## La3 Mg1 N1 [Cmmm]
r2SCAN+rVV10 results
interband ε2 (3 eV): 6.2
interband ε2 (5 eV): 4.6

## Ir1 La2 Mn3 Si4 [P-4m2]
r2SCAN results
states at the Fermi level per eV per atom of its element (La 5d): 0.29
states at the Fermi level per eV per atom of its element (La 4f): 0.074
states at the Fermi level per eV per atom of its element (Mn 3d): 0.61
states at the Fermi level per eV per atom of its element (Ir 5d): 0.45
states at the Fermi level per eV per atom of its element (Si 3p): 0.15

## Dy1 Fe2 Si2 [I4/mmm]
r2SCAN results
net moment without 4f moments: 5.01 μB per formula unit
magnetisation without 4f moments: 0.75 T
spin polarisation at Fermi level percent without 4f moments: 12

## Na2 Sc2 Se6 Ti1 [C2/m]
r2SCAN results
distance to the next valence band: 0.00 eV

## Ba4 Na1 O12 Sb3 [Im-3m]
HSE06 results
calculated band gap: 3.6 eV

## Ir1 Sn3 Y3 [C2/m]
HSE06 results
calculated band gap: 0.0 eV

## Ba1 Mg1 Sn1 Te3 [P2_1/m]
r2SCAN+rVV10 results
remark: without LO-TO splitting
highest zone-center phonon: 292 cm⁻¹

## WRh5Pt2 [I4/mmm]
r2SCAN results
reflectance (450 nm): 69 %
reflectance (550 nm): 72 %
reflectance (633 nm): 73 %
reflectance (650 nm): 73 %

## Li1 S3 Sb1 Sr1 [P2_1/c]
r2SCAN+SOC results
valence spin splitting: 0.00 meV
valence spin splitting coefficient α: 0.00 eV Å
conduction spin splitting: 0.00 meV
conduction spin splitting coefficient α: 0.00 eV Å

## Ag1 Cu3 O12 V4 [Im-3]
r2SCAN results
spin polarisation at Fermi level: -100 %

## Ba3 O6 Sn2 Sr1 [P-3m1], p-type conduction
HSE06+SOC results
Seebeck coefficient at 600 K (doping 1e+18 per cm³): 577 μV/K
Seebeck coefficient at 600 K (doping 1e+19 per cm³): 380 μV/K
Seebeck coefficient at 600 K (doping 1e+20 per cm³): 195 μV/K
Seebeck coefficient at 600 K (doping 1e+21 per cm³): 70 μV/K

## Mn1 Pd15 Sn4 [P4/mmm]
r2SCAN results
bulk modulus: 165 GPa

## As5 Ce1 [P2_1/m]
PBEsol results
magnetic moment: 0.1 μB per atom

## Zn2SnO4 (dizinc stannate) [Cmmm]
r2SCAN+SOC results
remark: The undoped crystal's own electrons and holes change the coefficient by 10 μV/K or more up to 10¹⁸ per cm³ at 900 K, and the second set's often at heavier doping and lower temperature too. Those values hang on the gap, and on giving electrons and holes the same relaxation time. r2SCAN usually makes a gap too narrow. HSE06 gives these bands a gap of 2.49 eV
undoped Seebeck coefficient (900 K): -584 μV/K

## HfO2(010) [Pbca]/GaF3(01-12) junction
r2SCAN+rVV10 results
work of separation: 2.02 J/m²
shortest distance across: 1.88 Å
interface dipole: -2.47 eV

## 4H-carborundum [P6_3mc], pair made of a Si-on-C antisite defect and a substitutional Mg impurity at the Si site
HSE06 results
remark: Mg_Si–Si_C(+4) may not be converged
binding energy (positive if they attract) (Mg_Si(+1) + Si_C(+1) + 2 h⁺ → Mg_Si–Si_C(+4)): 4.88 eV